compound	space group	theory	result
Mg₂Cu₂Ge	C2/c	r²SCAN	average volume of magnesium atoms by Bader partitioning 6.2 Å^3; average volume of copper atoms by Bader partitioning 20.0 Å^3; average volume of germanium atoms by Bader partitioning 27.0 Å^3
TaNbPd₄	Pmmm	r²SCAN	average volume of tantalum atoms by Bader partitioning 13.7 Å^3; average volume of niobium atoms by Bader partitioning 13.5 Å^3; average volume of palladium atoms by Bader partitioning 16.5 Å^3
Zr3MnRh2	Cmmm	r²SCAN	average volume of zirconium atoms by Bader partitioning 14.5 Å^3; average volume of manganese atoms by Bader partitioning 18.0 Å^3; average volume of rhodium atoms by Bader partitioning 22.8 Å^3
CaYIr₄Ge₄	P4/mmm	r²SCAN	average volume of calcium atoms by Bader partitioning 13.2 Å^3; average volume of yttrium atoms by Bader partitioning 15.2 Å^3; average volume of iridium atoms by Bader partitioning 21.2 Å^3; average volume of germanium atoms by Bader partitioning 16.0 Å^3
TbYCF₂	P3m1	r²SCAN	average volume of terbium atoms by Bader partitioning 14.9 Å^3; average volume of yttrium atoms by Bader partitioning 13.5 Å^3; average volume of carbon atoms by Bader partitioning 19.9 Å^3; average volume of fluorine atoms by Bader partitioning 12.8 Å^3
Y₂ZrRh₃	P3̄m1	r²SCAN	average volume of yttrium atoms by Bader partitioning 14.2 Å^3; average volume of zirconium atoms by Bader partitioning 14.3 Å^3; average volume of rhodium atoms by Bader partitioning 24.2 Å^3
Y₅AgS₄	C2/m	r²SCAN	average volume of silver atoms by Bader partitioning 33.3 Å^3; average volume of yttrium atoms by Bader partitioning 15.6 Å^3; average volume of sulfur atoms by Bader partitioning 27.4 Å^3
VCrCo₂	P4/mmm	r²SCAN	average volume of vanadium atoms by Bader partitioning 9.8 Å^3; average volume of chromium atoms by Bader partitioning 10.6 Å^3; average volume of cobalt atoms by Bader partitioning 13.4 Å^3